Formula; Space group; System; Functional; Remark; E(+1/0) - E_VBM [eV]; E_CBM - E(+1/0) [eV]; E(0/-1) - E_VBM [eV]; E_CBM - E(0/-1) [eV]
potassium lithium gallium fluoride (K₂LiGaF₆); Fm3̄m, cubic; silicon on the gallium site; DD-RSH-CAM; further charges may be stable; 11.80; 1.65; 11.88; 1.57